Simulation summary

formula & symmetry & functional & result \\
\hline
Ag5AuZn6 & Immm, #71 & r²SCAN & ε2^inter(3 eV) 10; ε2^inter(5 eV) 3.1 \\
Y3Ni2Sn4 & C2/m & r²SCAN & ε2^inter(0.5 eV) 61; ε2^inter(0.75 eV) 35; ε2^inter(1 eV) 26; ε2^inter(1.25 eV) 26; ε2^inter(1.5 eV) 22; ε2^inter(2 eV) 11 \\
Sr3YSn12 & P4/mmm, #123 & r²SCAN & ε2^inter(0.5 eV) 129; ε2^inter(0.75 eV) 99; ε2^inter(1 eV) 80; ε2^inter(1.25 eV) 51; ε2^inter(1.5 eV) 38; ε2^inter(2 eV) 19 \\
Ca5In2Ga2 & Cmce, #64 & r²SCAN & ε2^inter(0.5 eV) 70; ε2^inter(0.75 eV) 40; ε2^inter(1 eV) 26; ε2^inter(1.25 eV) 21; ε2^inter(1.5 eV) 15; ε2^inter(2 eV) 15 \\
Y2Rh3Zn & P6_3/mmc, #194 & r²SCAN & ε2^inter(0.5 eV) 65; ε2^inter(0.75 eV) 43; ε2^inter(1 eV) 40; ε2^inter(1.25 eV) 38; ε2^inter(1.5 eV) 32; ε2^inter(2 eV) 22 \\
PdAu6Zn8 & R-3, #148 & r²SCAN & ε2^inter(3 eV) 7.0; ε2^inter(5 eV) 4.9 \\
Ag2TaBr8 & P2/m, #10 & r2SCAN+rVV10 & ε2^inter(0.5 eV) 4.2; ε2^inter(0.75 eV) 2.2; ε2^inter(1 eV) 2.2; ε2^inter(1.25 eV) 1.2; ε2^inter(1.5 eV) 1.2; ε2^inter(2 eV) 4.4 \\
MgPtAu2 & P4/mmm, #123 & r²SCAN & ε2^inter(3 eV) 9.7; ε2^inter(5 eV) 5.3 \\
Cu2In & Fd-3m & r²SCAN & ε2^inter(0.5 eV) 50; ε2^inter(0.75 eV) 22; ε2^inter(1 eV) 32; ε2^inter(1.25 eV) 63; ε2^inter(1.5 eV) 58; ε2^inter(2 eV) 20 \\
Rh3Si4 & Pnma & r²SCAN & ε2^inter(3 eV) 16; ε2^inter(5 eV) 11 \\
Pd2SnSb & Pbcm, #57 & r²SCAN & ε2^inter(0.5 eV) 80; ε2^inter(0.75 eV) 47; ε2^inter(1 eV) 32; ε2^inter(1.25 eV) 26; ε2^inter(1.5 eV) 22; ε2^inter(2 eV) 14 \\
Rh5B2 & C2/c, #15 & r²SCAN & ε2^inter(3 eV) 14; ε2^inter(5 eV) 8.1 \\
YAg2F6 & Immm, #71 & r²SCAN & ε2^inter(0.5 eV) 1.1; ε2^inter(0.75 eV) 0.76; ε2^inter(1 eV) 0.38; ε2^inter(1.25 eV) 0.28; ε2^inter(1.5 eV) 0.28; ε2^inter(2 eV) 0.06 \\
RhPdAs & F-43m, #216 & r²SCAN & ε2^inter(0.5 eV) 25; ε2^inter(0.75 eV) 21; ε2^inter(1 eV) 27; ε2^inter(1.25 eV) 23; ε2^inter(1.5 eV) 21; ε2^inter(2 eV) 13 \\
CeNi5B2 & Immm, #71 & r²SCAN & ε2^inter(0.5 eV) 59; ε2^inter(0.75 eV) 46; ε2^inter(1 eV) 53; ε2^inter(1.25 eV) 46; ε2^inter(1.5 eV) 38; ε2^inter(2 eV) 30 \\
SrAgTe2S4 & I-42m, #121 & r²SCAN & ε2^inter(3 eV) 4.1; ε2^inter(5 eV) 5.7 \\